We ran r2SCAN with HSE06 band edges on an oxygen self-interstitial in monoclinic lanthanum orthotantalate (space group P2$_1$/c) (remark: further charges may be stable) and found that its (2−/0) level relative to the valence band maximum is 2.54 eV and its (2−/0) level's depth below the conduction band minimum is 2.49 eV. We ran r2SCAN on Sc$_5$Hf (space group C2/m) and found that its (ρλ)_max (worst transport axis) is 26.6 ×10⁻¹⁶ Ω m². We ran r2SCAN on the (101) surface of BaCu2O3 (space group Cmmm) (ending in BaCu2O3 over BaCu2O3) and found that its surface energy per unit area is 0.71 J m⁻². We ran r2SCAN+U on LiMnFeO$_4$ (space group Imma) (at 600 K) and found that its upper cut-off frequency enclosing 50% of the integrated spectral thermal conductivity κ(ω) is 77 1/cm and its upper cut-off frequency enclosing 90% of the integrated spectral thermal conductivity κ(ω) is 189 1/cm.